Calculated properties

Compound	Symmetry	Case	Functional	Result
C$_{5}$H$_{5}$F$_{5}$O$_{2}$Zn	P$\bar{1}$	-	r²SCAN+rVV10	nearest neighbours (H–C) 1.09 Å; nearest neighbours (C–O) 1.24 Å; nearest neighbours (C–F) 1.33 Å; nearest neighbours (Zn–C) 1.94 Å
lanthanum nickel carbide (LaNiC$_{2}$)	Amm2	(011) slab, Ni-terminated, with C beneath	r2SCAN	work function 3.84 eV
MnCo3Ga2	Cmmm	(010) surface, ending in Co over Ga	r2SCAN	surface energy 1.50 J/m²
lithium calcium oxide (LiCaO)	P4/nmm	-	r2SCAN	volume 15.4 Å³ per atom